Simulation summary

[r²SCAN with HSE06 band edges] YWN3 (C2/c, no. 15), Nb_W center, at the defect's most favorable μ limit (remark: further charges may be stable): defect formation energy at the valence band maximum (q = +1) = 2.04 eV, defect formation energy at the valence band maximum (q = 0) = 2.56 eV, defect formation energy at the valence band maximum (q = -1) = 3.17 eV
[PBEsol] NaAgCdGeSe4 (I-4, no. 82), uniaxially strained by +1% along [100], zero transverse strain: lowest q = 0 optical phonon frequency ν_opt (minus sign if imaginary) = 22.64 1/cm